compound & space group & theory & remark & result \\
\hline
NaAgLiRhH$_{6}$ & F$\bar{4}$3m & vdW-DF3-opt1 & - & mean atomic volume 8.7 Å^3/atom \\
Mg2In3Ga4 & P-1 & r²SCAN & - & width of the photon-energy range with hyperbolic dispersion 0.00 eV; average interband contribution to Im(ε) in the 800–2500 nm range 88 \\
vertical Sb$_{2}$Te$_{2}$Se/InSe heterostructure of monolayers & - & r²SCAN+rVV10 with HSE06 band edges & this method failed a lab check: barrier for holes & valence band lineup (InSe measured from Sb$_{2}$Te$_{2}$Se) -1.215 eV \\
SrSi(PO$_{4}$)$_{2}$ & C2/m & r²SCAN & - & mean atomic volume 11.7 Å^3/atom \\
Y$_{2}$Mg$_{2}$Ni$_{15}$ & R$\bar{3}$m & r²SCAN & - & Y 4d orbital occupancy per atom 2.3; yttrium 4d band centre (filled states only, Fermi level at zero) -2.80 eV; Ni 3d orbital occupancy per atom 8.9; nickel 3d band centre (filled states only, Fermi level at zero) -2.00 eV \\
La6CuTe5 & C2/m & r²SCAN+rVV10 & - & average Bader volume of La 25.0 Å³; average Bader volume of Cu 34.4 Å³; average Bader volume of Te 42.1 Å³ \\
BaSi & Cmcm & r²SCAN & - & main component V$_{zz}$ of the EFG tensor at Si -2.63 ×10²¹ V/m²; asymmetry parameter η of the Si EFG tensor 0.97 \\
SrZrN$_{2}$ & R$\bar{3}$m & r²SCAN & - & largest principal value of the r2SCAN BTE lattice thermal conductivity tensor at 300 K 4.96 W m⁻¹ K⁻¹ \\